First-principles data

intermetallic NiGa₂Al₆ in #189 by GGA-PBEsol -> volume of the conventional unit cell 141.8 Å³, number of formula units Z 1
YSbO₃ in #160 by LAK -> cell volume V (hexagonal axes, Z = 3) 271.2 Å³
In₂Ga₂AlAs₅ (indium gallium aluminum arsenide) in #119 by r²SCAN -> unit cell volume 499.0 Å³, number of formula units Z 2
HfTiVN₃ (hafnium titanium vanadium nitride) in #156 by r²SCAN -> cell volume V (6 atoms) 59.76 Å³
intermetallic CoPt₃ in #221 by r²SCAN -> volume of the unit cell (Z = 1) 58.00 Å³
PaSi₃ (protactinium silicide) in #221 by r²SCAN -> cell volume 69.04 Å³, number of formula units Z 1
Ag₄Y₄TeSe₇ in #156 by GGA-PBEsol -> conventional cell volume (16 atoms) 376.1 Å³, volume per atom 23.50 Å³
K₃PbIn₃I₈ (potassium lead indium iodide) in #166 by r2SCAN+rVV10 -> cell volume (hexagonal axes, Z = 3) 2004 Å³, volume per atom 44.53 Å³